| formula | symmetry | system | functional | remark | result |
|---|---|---|---|---|---|
| BaCaLa | P4/nmm | - | r²SCAN | - | N(EF) 0.98 per eV per atom |
| LaY₂N₃ | C2/m | p-type conduction | HSE06 + SOC | - | (PF/τ)_max (300 K) 29 ×10¹⁰ W/(m K² s); (PF/τ)_max (600 K) 86 ×10¹⁰ W/(m K² s); (PF/τ)_max (900 K) 130 ×10¹⁰ W/(m K² s) |
| Ba₂Bi₂O₇ | Imma | Sn incorporated on the Bi sublattice (Sn_Bi), Wyckoff position 4d (0.25, 0.25, 0.75), chemical potentials set by the host's decomposition products | r2SCAN with HSE06 band edges | - | formation energy for EF in the middle of the band gap 1.59 eV |
| stannite Cu2CdSnS4 | I-42m | - | r²SCAN | may be too low, without LO-TO splitting | high-frequency edge of the phonon DOS 356 1/cm |
| C16H10 | P21/c | - | r2SCAN+rVV10 | - | C 2p electron count per atom (filled states) 3.1; occupied C 2p band center relative to the valence band maximum -5.37 eV; H 1s electron count per atom (filled states) 0.7; occupied H 1s band center relative to the valence band maximum -6.08 eV |
| YCrOSe₂ | C2/m | - | r²SCAN | - | Y 4d partial density of states at the Fermi level per eV per Y atom 0.009; Cr 3d partial density of states at the Fermi level per eV per Cr atom 0.12; O 2p partial density of states at the Fermi level per eV per O atom 0.001; Se 4p partial density of states at the Fermi level per eV per Se atom 0.020 |
| PmP2O6Br | P21/c | - | r2SCAN+rVV10 | - | ρ_calc 3.49 g/cm³; energy above the lowest-energy combination of other phases 49 meV per atom |
| RbLaCdTe₃ | Cmcm | - | r2SCAN+rVV10 | - | electron DOS mass mde 0.83 m_0; effective density of states for electrons at T = 300 K 1.9e+19 cm⁻³; CB1–CB2 separation 0.14 eV; hole effective mass 0.77 m_0; valence-band density-of-states effective mass 1.2 m_0; effective density of states in the valence band at 300 K 3.1e+19 cm⁻³ |